First-principles data

## BeB2O4 (I-4)
r²SCAN results
crystallographic density D_x: 3.25 g/cc
energy above the lowest-energy combination of other phases: 62 meV/atom
cohesion energy: 6.58 eV per atom